## ZrZnGa (P-6m2)
r2SCAN meta-GGA results
mean atoms-in-molecules (AIM) basin volume for Zr: 15.6 Å^3
mean atoms-in-molecules (AIM) basin volume for Zn: 16.8 Å^3
mean atoms-in-molecules (AIM) basin volume for Ga: 18.8 Å^3

## LaRu2Ge2B (P4/mmm)
r2SCAN meta-GGA results
mean atoms-in-molecules (AIM) basin volume for La: 20.7 Å^3
mean atoms-in-molecules (AIM) basin volume for Ru: 16.5 Å^3
mean atoms-in-molecules (AIM) basin volume for Ge: 17.9 Å^3
mean atoms-in-molecules (AIM) basin volume for B: 8.8 Å^3

## C6H4INS2 (P212121)
r²SCAN+rVV10 results
mean atoms-in-molecules (AIM) basin volume for C: 10.8 Å^3
mean atoms-in-molecules (AIM) basin volume for H: 6.4 Å^3
mean atoms-in-molecules (AIM) basin volume for N: 16.9 Å^3
mean atoms-in-molecules (AIM) basin volume for S: 20.1 Å^3
mean atoms-in-molecules (AIM) basin volume for I: 48.5 Å^3

## Pb2UO2(PO4)2 (P-1)
r2SCAN meta-GGA results
mean atoms-in-molecules (AIM) basin volume for Pb: 23.5 Å^3
mean atoms-in-molecules (AIM) basin volume for U: 14.5 Å^3
mean atoms-in-molecules (AIM) basin volume for P: 2.8 Å^3
mean atoms-in-molecules (AIM) basin volume for O: 15.7 Å^3

## ZnMoN2 (P63/mmc)
r2SCAN meta-GGA results
mean atoms-in-molecules (AIM) basin volume for Zn: 8.3 Å^3
mean atoms-in-molecules (AIM) basin volume for Mo: 10.6 Å^3
mean atoms-in-molecules (AIM) basin volume for N: 10.1 Å^3

## Mg3Pd2Au2 (C2/m)
r2SCAN meta-GGA results
mean atoms-in-molecules (AIM) basin volume for Mg: 5.7 Å^3
mean atoms-in-molecules (AIM) basin volume for Pd: 22.8 Å^3
mean atoms-in-molecules (AIM) basin volume for Au: 26.6 Å^3

## C12H30IN6NaO6 (R-3)
r²SCAN+rVV10 results
mean atoms-in-molecules (AIM) basin volume for Na: 8.5 Å^3
mean atoms-in-molecules (AIM) basin volume for C: 6.1 Å^3
mean atoms-in-molecules (AIM) basin volume for O: 16.1 Å^3
mean atoms-in-molecules (AIM) basin volume for N: 14.4 Å^3
mean atoms-in-molecules (AIM) basin volume for H: 4.8 Å^3
mean atoms-in-molecules (AIM) basin volume for I: 52.8 Å^3

## La2Au4Al3Sn (P-4m2)
r2SCAN meta-GGA results
mean atoms-in-molecules (AIM) basin volume for La: 22.6 Å^3
mean atoms-in-molecules (AIM) basin volume for Au: 29.9 Å^3
mean atoms-in-molecules (AIM) basin volume for Al: 9.8 Å^3
mean atoms-in-molecules (AIM) basin volume for Sn: 22.0 Å^3

## La6RhIrIn2 (R-3)
r2SCAN meta-GGA results
mean atoms-in-molecules (AIM) basin volume for La: 27.7 Å^3
mean atoms-in-molecules (AIM) basin volume for Rh: 29.5 Å^3
mean atoms-in-molecules (AIM) basin volume for Ir: 31.9 Å^3
mean atoms-in-molecules (AIM) basin volume for In: 52.6 Å^3

## CsTcHCl6 (Cm)
r²SCAN+rVV10 results
mean atoms-in-molecules (AIM) basin volume for Cs: 37.0 Å^3
mean atoms-in-molecules (AIM) basin volume for Tc: 12.4 Å^3
mean atoms-in-molecules (AIM) basin volume for H: 2.5 Å^3
mean atoms-in-molecules (AIM) basin volume for Cl: 30.1 Å^3

## RbLiUCl5 (C2/c)
r²SCAN+U results
mean atoms-in-molecules (AIM) basin volume for Rb: 29.8 Å^3
mean atoms-in-molecules (AIM) basin volume for Li: 3.8 Å^3
mean atoms-in-molecules (AIM) basin volume for U: 21.8 Å^3
mean atoms-in-molecules (AIM) basin volume for Cl: 37.9 Å^3

## Ca3Rh2Cu (P4/mmm)
r2SCAN meta-GGA results
mean atoms-in-molecules (AIM) basin volume for Rh: 27.9 Å^3
mean atoms-in-molecules (AIM) basin volume for Cu: 26.6 Å^3
mean atoms-in-molecules (AIM) basin volume for Ca: 13.3 Å^3

## YNi2Al (Pmmn)
r2SCAN meta-GGA results
mean atoms-in-molecules (AIM) basin volume for Y: 15.8 Å^3
mean atoms-in-molecules (AIM) basin volume for Ni: 20.5 Å^3
mean atoms-in-molecules (AIM) basin volume for Al: 9.9 Å^3

## Y2CuAl3 (P63/mmc)
r2SCAN meta-GGA results
mean atoms-in-molecules (AIM) basin volume for Y: 16.8 Å^3
mean atoms-in-molecules (AIM) basin volume for Cu: 21.2 Å^3
mean atoms-in-molecules (AIM) basin volume for Al: 20.2 Å^3

## TlAuZrTe3 (P21/m)
r²SCAN+rVV10 results
mean atoms-in-molecules (AIM) basin volume for Tl: 30.1 Å^3
mean atoms-in-molecules (AIM) basin volume for Au: 23.5 Å^3
mean atoms-in-molecules (AIM) basin volume for Zr: 14.8 Å^3
mean atoms-in-molecules (AIM) basin volume for Te: 36.0 Å^3

## WMo (C2/m)
r2SCAN meta-GGA results
mean atoms-in-molecules (AIM) basin volume for W: 16.4 Å^3
mean atoms-in-molecules (AIM) basin volume for Mo: 15.2 Å^3

## Mg8NiZn2 (C2/m)
r2SCAN meta-GGA results
mean atoms-in-molecules (AIM) basin volume for Mg: 8.4 Å^3
mean atoms-in-molecules (AIM) basin volume for Ni: 51.8 Å^3
mean atoms-in-molecules (AIM) basin volume for Zn: 45.4 Å^3

## SrYAgSeS2 (Cmcm)
r2SCAN meta-GGA results
mean atoms-in-molecules (AIM) basin volume for Ag: 19.4 Å^3
mean atoms-in-molecules (AIM) basin volume for Sr: 19.6 Å^3
mean atoms-in-molecules (AIM) basin volume for Y: 14.8 Å^3
mean atoms-in-molecules (AIM) basin volume for Se: 30.6 Å^3
mean atoms-in-molecules (AIM) basin volume for S: 31.0 Å^3

## Rb3LaCe2Te6 (C2/m)
r²SCAN+rVV10 results
mean atoms-in-molecules (AIM) basin volume for Rb: 30.2 Å^3
mean atoms-in-molecules (AIM) basin volume for La: 23.9 Å^3
mean atoms-in-molecules (AIM) basin volume for Ce: 23.2 Å^3
mean atoms-in-molecules (AIM) basin volume for Te: 53.1 Å^3

## Ba2CoNi4Ge4 (C2/m)
r2SCAN meta-GGA results
mean atoms-in-molecules (AIM) basin volume for Ba: 27.7 Å^3
mean atoms-in-molecules (AIM) basin volume for Co: 11.7 Å^3
mean atoms-in-molecules (AIM) basin volume for Ni: 14.9 Å^3
mean atoms-in-molecules (AIM) basin volume for Ge: 21.4 Å^3

## SrScInBr6 (P-31c)
r²SCAN+rVV10 results
mean atoms-in-molecules (AIM) basin volume for Sr: 19.7 Å^3
mean atoms-in-molecules (AIM) basin volume for Sc: 10.4 Å^3
mean atoms-in-molecules (AIM) basin volume for In: 31.4 Å^3
mean atoms-in-molecules (AIM) basin volume for Br: 41.2 Å^3

## W3Mn8Al (P3m1)
r2SCAN meta-GGA results
mean atoms-in-molecules (AIM) basin volume for W: 17.6 Å^3
mean atoms-in-molecules (AIM) basin volume for Mn: 11.9 Å^3
mean atoms-in-molecules (AIM) basin volume for Al: 9.4 Å^3

## Sn2SbTe (R-3m)
r²SCAN+rVV10 results
mean atoms-in-molecules (AIM) basin volume for Sn: 25.4 Å^3
mean atoms-in-molecules (AIM) basin volume for Sb: 32.4 Å^3
mean atoms-in-molecules (AIM) basin volume for Te: 35.6 Å^3

## Y2PdPtSb2 (Pm)
r2SCAN meta-GGA results
mean atoms-in-molecules (AIM) basin volume for Y: 15.6 Å^3
mean atoms-in-molecules (AIM) basin volume for Pd: 23.3 Å^3
mean atoms-in-molecules (AIM) basin volume for Pt: 26.8 Å^3
mean atoms-in-molecules (AIM) basin volume for Sb: 30.6 Å^3

## Y2Pd9In (P4/mmm)
r2SCAN meta-GGA results
mean atoms-in-molecules (AIM) basin volume for Y: 13.1 Å^3
mean atoms-in-molecules (AIM) basin volume for Pd: 17.8 Å^3
mean atoms-in-molecules (AIM) basin volume for In: 14.8 Å^3

## La2MgZn2 (P4/mbm)
r2SCAN meta-GGA results
mean atoms-in-molecules (AIM) basin volume for La: 27.0 Å^3
mean atoms-in-molecules (AIM) basin volume for Mg: 19.0 Å^3
mean atoms-in-molecules (AIM) basin volume for Zn: 31.1 Å^3

## CuPt4Se8 (F-43m)
r2SCAN meta-GGA results
mean atoms-in-molecules (AIM) basin volume for Cu: 16.5 Å^3
mean atoms-in-molecules (AIM) basin volume for Pt: 17.7 Å^3
mean atoms-in-molecules (AIM) basin volume for Se: 24.8 Å^3

## TiNb (Pmma)
r2SCAN meta-GGA results
mean atoms-in-molecules (AIM) basin volume for Ti: 13.8 Å^3
mean atoms-in-molecules (AIM) basin volume for Nb: 21.6 Å^3

## Sc5Mo2 (I4/mmm)
r2SCAN meta-GGA results
mean atoms-in-molecules (AIM) basin volume for Sc: 19.7 Å^3
mean atoms-in-molecules (AIM) basin volume for Mo: 24.1 Å^3

## CsBeAsO4 (Pna21)
r2SCAN meta-GGA results
mean atoms-in-molecules (AIM) basin volume for Cs: 34.4 Å^3
mean atoms-in-molecules (AIM) basin volume for Be: 1.4 Å^3
mean atoms-in-molecules (AIM) basin volume for As: 7.5 Å^3
mean atoms-in-molecules (AIM) basin volume for O: 16.0 Å^3

## Y4Pt3Zn (Pmm2)
r2SCAN meta-GGA results
mean atoms-in-molecules (AIM) basin volume for Y: 15.9 Å^3
mean atoms-in-molecules (AIM) basin volume for Pt: 30.4 Å^3
mean atoms-in-molecules (AIM) basin volume for Zn: 24.6 Å^3

## CaMg3Zn8 (P3m1)
r2SCAN meta-GGA results
mean atoms-in-molecules (AIM) basin volume for Ca: 13.3 Å^3
mean atoms-in-molecules (AIM) basin volume for Mg: 7.1 Å^3
mean atoms-in-molecules (AIM) basin volume for Zn: 21.0 Å^3